DFT results

amorphous Al74Si18Ba8 oxynitride with 34% N by r2SCAN+rVV10 (remark: a learned potential made the glass; this method failed its lab check; its conductivities tend to be low) → AF thermal conductivity at 600 K 1.39 W/(m K)
La0.59Hf0.29Al0.12Ox glass by r2SCAN+rVV10 (remark: a learned potential made the glass; this method failed its lab check; its conductivities tend to be low) → AF thermal conductivity at 100 K 0.400 W/(m K), AF thermal conductivity at 150 K 0.537 W/(m K), AF thermal conductivity at 200 K 0.632 W/(m K), AF thermal conductivity at 250 K 0.696 W/(m K), AF thermal conductivity at 400 K 0.791 W/(m K), AF thermal conductivity at 500 K 0.819 W/(m K)
Sn0.59Al0.25Ga0.16Ox glass by r2SCAN+rVV10 (remark: a learned potential made the glass; this method failed its lab check; its conductivities tend to be low) → AF thermal conductivity at 600 K 1.00 W/(m K)
In–Sb–Te–Se glass (17 at.% In, 12 at.% Sb, 63 at.% Te and 8 at.% Se) by r2SCAN+rVV10 (remark: a learned potential made the glass; this method failed its lab check; its conductivities tend to be low) → AF thermal conductivity at 600 K 0.146 W/(m K)
As–Se–S glass (13 at.% As, 56 at.% Se and 31 at.% S) by r2SCAN+rVV10 (remark: a learned potential made the glass; this method failed its lab check; its conductivities tend to be low) → AF thermal conductivity at 600 K 0.134 W/(m K)
Al0.73La0.16Ti0.11Ox glass by r2SCAN+rVV10 (remark: a learned potential made the glass; this method failed its lab check; its conductivities tend to be low) → AF thermal conductivity at 600 K 1.37 W/(m K)
Sn0.65In0.29W0.06Ox glass by r2SCAN+rVV10 (remark: a learned potential made the glass; this method failed its lab check; its conductivities tend to be low) → AF thermal conductivity at 100 K 0.429 W/(m K), AF thermal conductivity at 150 K 0.569 W/(m K), AF thermal conductivity at 200 K 0.666 W/(m K), AF thermal conductivity at 250 K 0.734 W/(m K), AF thermal conductivity at 400 K 0.842 W/(m K), AF thermal conductivity at 500 K 0.875 W/(m K)
amorphous Ta67Hf33 oxide by r2SCAN+rVV10 (remark: a learned potential made the glass; this method failed its lab check; its conductivities tend to be low) → AF thermal conductivity at 100 K 0.359 W/(m K), AF thermal conductivity at 150 K 0.481 W/(m K), AF thermal conductivity at 200 K 0.573 W/(m K), AF thermal conductivity at 250 K 0.642 W/(m K), AF thermal conductivity at 400 K 0.760 W/(m K), AF thermal conductivity at 500 K 0.800 W/(m K)
indium gallium zinc oxide glass (In0.39Ga0.35Zn0.26O1.37) by r2SCAN+rVV10 (remark: a learned potential made the glass; this method failed its lab check; its conductivities tend to be low) → AF thermal conductivity at 100 K 0.444 W/(m K), AF thermal conductivity at 150 K 0.581 W/(m K), AF thermal conductivity at 200 K 0.674 W/(m K), AF thermal conductivity at 250 K 0.738 W/(m K), AF thermal conductivity at 400 K 0.836 W/(m K), AF thermal conductivity at 500 K 0.866 W/(m K)
amorphous Ge25Sb18S57 by r2SCAN+rVV10 (remark: a learned potential made the glass; this method failed its lab check; its conductivities tend to be low) → AF thermal conductivity at 600 K 0.193 W/(m K)
amorphous Zn40Sn39Mg21 oxide by r2SCAN+rVV10 (remark: a learned potential made the glass; this method failed its lab check; its conductivities tend to be low) → AF thermal conductivity at 600 K 0.944 W/(m K)
amorphous C91H9 at 2.375 g/cm³ by r2SCAN+rVV10 (remark: a learned potential made the glass; this method failed its lab check; its conductivities tend to be low) → AF thermal conductivity at 600 K 2.59 W/(m K)
Ga–Te glass (11 at.% Ga and 89 at.% Te) by r2SCAN+rVV10 (remark: a learned potential made the glass; this method failed its lab check; its conductivities tend to be low) → AF thermal conductivity at 600 K 0.131 W/(m K)
amorphous In78Zn22 oxide by r2SCAN+rVV10 (remark: a learned potential made the glass; this method failed its lab check; its conductivities tend to be low) → AF thermal conductivity at 600 K 0.896 W/(m K)
Si0.64Mg0.36Ox glass by r2SCAN+rVV10 (remark: a learned potential made the glass; this method failed its lab check; its conductivities tend to be low) → AF thermal conductivity at 100 K 0.467 W/(m K), AF thermal conductivity at 150 K 0.668 W/(m K), AF thermal conductivity at 200 K 0.807 W/(m K), AF thermal conductivity at 250 K 0.904 W/(m K), AF thermal conductivity at 400 K 1.07 W/(m K), AF thermal conductivity at 500 K 1.13 W/(m K)
amorphous Si62Y38 oxide by r2SCAN+rVV10 (remark: a learned potential made the glass; this method failed its lab check; its conductivities tend to be low) → AF thermal conductivity at 100 K 0.403 W/(m K), AF thermal conductivity at 150 K 0.537 W/(m K), AF thermal conductivity at 200 K 0.626 W/(m K), AF thermal conductivity at 250 K 0.689 W/(m K), AF thermal conductivity at 400 K 0.800 W/(m K), AF thermal conductivity at 500 K 0.840 W/(m K)
amorphous Al43Y38Hf19 oxide by r2SCAN+rVV10 (remark: a learned potential made the glass; this method failed its lab check; its conductivities tend to be low) → AF thermal conductivity at 600 K 1.06 W/(m K)
AlLaScOx glass (Al:La:Sc = 62:31:7) by r2SCAN+rVV10 (remark: a learned potential made the glass; this method failed its lab check; its conductivities tend to be low) → AF thermal conductivity at 100 K 0.400 W/(m K), AF thermal conductivity at 150 K 0.587 W/(m K), AF thermal conductivity at 200 K 0.727 W/(m K), AF thermal conductivity at 250 K 0.827 W/(m K), AF thermal conductivity at 400 K 0.991 W/(m K), AF thermal conductivity at 500 K 1.04 W/(m K)
TiTeOx glass (Ti:Te = 42:58) by r2SCAN+rVV10 (remark: a learned potential made the glass; this method failed its lab check; its conductivities tend to be low) → AF thermal conductivity at 600 K 0.772 W/(m K)
Zr0.7La0.16Si0.14Ox glass by r2SCAN+rVV10 (remark: a learned potential made the glass; this method failed its lab check; its conductivities tend to be low) → AF thermal conductivity at 600 K 1.02 W/(m K)
SiPOx glass (Si:P = 95:5) by r2SCAN+rVV10 (remark: a learned potential made the glass; this method failed its lab check; its conductivities tend to be low) → AF thermal conductivity at 600 K 1.09 W/(m K)
Hf-Y-Mg-O-N glass (cation ratio Hf:Y:Mg = 62:20:18, N/(N+O) = 0.3) by r2SCAN+rVV10 (remark: a learned potential made the glass; this method failed its lab check; its conductivities tend to be low) → AF thermal conductivity at 600 K 0.915 W/(m K)
amorphous Zr54La38Ba8 oxide by r2SCAN+rVV10 (remark: a learned potential made the glass; this method failed its lab check; its conductivities tend to be low) → AF thermal conductivity at 600 K 0.880 W/(m K)
TiTeOx glass (Ti:Te = 51:49) by r2SCAN+rVV10 (remark: a learned potential made the glass; this method failed its lab check; its conductivities tend to be low) → AF thermal conductivity at 100 K 0.354 W/(m K), AF thermal conductivity at 150 K 0.491 W/(m K), AF thermal conductivity at 200 K 0.592 W/(m K), AF thermal conductivity at 250 K 0.665 W/(m K), AF thermal conductivity at 400 K 0.786 W/(m K), AF thermal conductivity at 500 K 0.825 W/(m K)